{"formula": "orthorhombic distrontium germanide", "case": "(001) slab, Sr termination above Ge, from the bulk band edges", "xc": "HSE06", "surface ionization energy [eV]": 2.51}
{"formula": "Mg7NiO8", "sg": "P4/mmm, #123", "case": "(001) slab, Mg2O2 termination above Mg2O2 and Mg2O2, from the bulk band edges", "xc": "r2SCAN+U", "surface ionization energy [eV]": 5.04}